Calculated properties

SrAuIn (#62) was studied in r2SCAN, where its vibrational entropy (50 K) equals 28.2 J/(mol K), its vibrational entropy (100 K) equals 66.9 J/(mol K), its vibrational entropy (200 K) equals 114.6 J/(mol K), its vibrational entropy (298 K) equals 143.7 J/(mol K), its vibrational entropy (600 K) equals 195.6 J/(mol K) and its vibrational entropy (1000 K) equals 233.7 J/(mol K). Within r²SCAN+rVV10, Ca5As4 (#64) is found to have a vibrational entropy (50 K) of 28.8 J/(mol K), a vibrational entropy (100 K) of 104.4 J/(mol K), a vibrational entropy (200 K) of 228.6 J/(mol K), a vibrational entropy (298 K) of 311.4 J/(mol K), a vibrational entropy (600 K) of 464.4 J/(mol K) and a vibrational entropy (1000 K) of 577.8 J/(mol K). Within r2SCAN, CaZn13 (Fm-3c) is found to have a vibrational entropy (50 K) of 55 J/(mol K), a vibrational entropy (100 K) of 183 J/(mol K), a vibrational entropy (200 K) of 384 J/(mol K), a vibrational entropy (298 K) of 514 J/(mol K), a vibrational entropy (600 K) of 753 J/(mol K) and a vibrational entropy (1000 K) of 930 J/(mol K). Zr2TaC2 (#15) was studied in r2SCAN, where its vibrational entropy (50 K) equals 5.5 J/(mol K), its vibrational entropy (100 K) equals 26.5 J/(mol K), its vibrational entropy (200 K) equals 70.0 J/(mol K), its vibrational entropy (298 K) equals 105.5 J/(mol K), its vibrational entropy (600 K) equals 181.5 J/(mol K) and its vibrational entropy (1000 K) equals 242.0 J/(mol K).